DFT results

| formula | space group | theory | remark | result |
|---|---|---|---|---|
| Fe2Se3O12 | P2_1/c, monoclinic | PBEsol | not the ground state | magnetic moment per formula unit 10.00 μB |
| TiVCr2N4 | Pm, monoclinic | OFR2 | doubtful; another spin order may be lower | magnetic moment 3.87 μB per formula unit |
| AlSCl7 | Pc | r2SCAN+rVV10 | - | total spin moment 0.00 μB/formula unit |
| Sr4Ru3O12 | R-3 | r2SCAN | - | total spin moment 2.00 μB/formula unit |
| Ti7Sn16TeO48 | Fmmm, orthorhombic | HSE06 | - | net moment per formula unit 0.00 μB |
| MnVO4 | Cmcm | r2SCAN+U | - | magnetic moment 0.00 μB per formula unit |
| Mg8Gd3CuZn6 | P-62m | PBE+U | another spin order may be lower | net moment 7.40 μB/formula unit |
| Ag2Cr2VS6 | C2/m, monoclinic | r2SCAN | - | total magnetic moment per formula unit 7.00 μB |
| GeSi6C7 | Cmc21 | r2SCAN | - | total magnetization per formula unit 0.00 μB |
| Y2FeIrO7 | Imma | r2SCAN+U | - | total magnetization 3.00 μB per formula unit |
| Fe2Rh5Si | Pbam | r2SCAN | - | magnetic moment 9.87 μB/formula unit |
| EuNbB4 | Cmmm | r2SCAN | - | magnetic moment 0.00 μB/formula unit |
| Gd2SCl4 | C2/c, monoclinic | r2SCAN | - | total spin moment 0.00 μB/formula unit |
| NaSr4GdAg6(AsO4)6 | P-1, triclinic | r2SCAN | the magnetic order is undecided | net moment per formula unit 7.00 μB |
| CoNiPd2 | P-6m2, hexagonal | AM05 | another spin order may be lower | total spin moment 3.25 μB/formula unit |
| Rb2Zn5As4 | Cmcm, orthorhombic | r2SCANh | - | net magnetic moment 0.00 μB per formula unit |
| TiNb2AlC2 | P6_3/mmc, hexagonal | r2SCAN | - | total magnetic moment per formula unit 0.00 μB |
| Ni2ZrS4 | P2_1/m, monoclinic | r2SCAN+rVV10 | - | total spin moment per formula unit 0.00 μB |
| TiV3O8 | P2/m | r2SCAN | another spin order may be lower | total spin moment 3.0 μB/formula unit |
| mercury selenide | Pmma, orthorhombic | r2SCAN+rVV10 | - | magnetic moment 0.00 μB per formula unit |
| LiCaBi | Pnma | HSE06+D3 | - | magnetic moment 0.00 μB/formula unit |
| WP2H | R-3m | r2SCAN+rVV10 | - | magnetic moment per formula unit 0.00 μB |
| Ni4GeB | P2_1/m, monoclinic | r2SCAN | - | magnetic moment per formula unit 0.00 μB |
| BaAg2PbS3 | R-3m, rhombohedral | HSE06 | - | total magnetic moment 0.00 μB per formula unit |